Computed values

| compound | symmetry | theory | remark | result |
|---|---|---|---|---|
| MoNiPt₂ | I4/mmm, tetragonal | r2SCAN | - | 4d-projected electron count per Mo site in the occupied bands 5.2; centre of gravity of the occupied Mo 4d states with respect to the Fermi energy -3.30 eV; 3d-projected electron count per Ni site in the occupied bands 8.8; centre of gravity of the occupied Ni 3d states with respect to the Fermi energy -1.77 eV; 5d-projected electron count per Pt site in the occupied bands 8.8; centre of gravity of the occupied Pt 5d states with respect to the Fermi energy -4.38 eV |
| hexagonal BCdLiO₃ | - | r2SCAN | signs depend on the cell's orientation | linear electro-optic coefficient r11 -1.40 pm/V; linear electro-optic coefficient r22 0.03 pm/V |
| HfPdPt2 | P4/mmm | r2SCAN | - | bulk modulus B_0 233 GPa |
| C₂K₂O₄ | Pbam, orthorhombic | GW (G₀W₀@r²SCAN) | - | calculated bandgap energy 6.69 eV |
| Cd₂HgS₃ | Cmc2₁, orthorhombic | r²SCAN+rVV10 | - | mean atomic volume 25.2 A^3/atom |
| TiN(001) bonded to BaF₂(111) | - | r²SCAN+rVV10 | this method failed a lab check: a work of adhesion's change between two substrates | W_sep 0.55 J/m²; effective work of adhesion min(W_sep, 2γ_metal) 0.55 J/m²; Young–Dupré contact angle 134 degrees |
| La₃Ru₂Y | C2/m, monoclinic | r2SCAN | - | 4d-projected electron count per Ru site in the occupied bands 7.4; centre of gravity of the occupied Ru 4d states with respect to the Fermi energy -1.92 eV |
| AlCs₂O₁₂U₃ | R-3m, rhombohedral | r2SCAN | - | average Bader charge of Cs 0.91 e; average Bader charge of Al 2.60 e; average Bader charge of U 3.03 e; average Bader charge of O -1.13 e |
| Zn2ZrO4 | Imma | SevenNet-0 (machine-learned potential) | - | bulk modulus B_0 138 GPa |
| BaFeGdNiO₅ | P4mm, tetragonal | r²SCAN+U | - | minimum Fe–O interatomic distance 1.86 angstrom; minimum Ni–O interatomic distance 2.00 angstrom; minimum Gd–O interatomic distance 2.40 angstrom; minimum Ba–O interatomic distance 2.79 angstrom |
| CFe₂Ge₂Zr₂ | C2/m, monoclinic | r²SCAN + SOC | - | Fe orbital magnetic moment (spin quantization axis along b) 0.047 Bohr magnetons |
| Cu₃O₁₂Ru₄ | Im-3, cubic | time-dependent r²SCAN | - | position of the main maximum of −Im(1/ε) in TD-DFT 28.5 eV |